Simulation summary

[r²SCAN] Mg2IrB6 (#55): interband transition threshold = 0.50 eV, percentage of solar radiation absorbed by an opaque slab = 61 %, daylight transmittance of a 10 nm film = 32 %, hyperbolic spectral bandwidth Δ(ħω) = 0.00 eV, absorptive part ε2 of the interband dielectric function averaged from 800 to 2500 nm = 3.4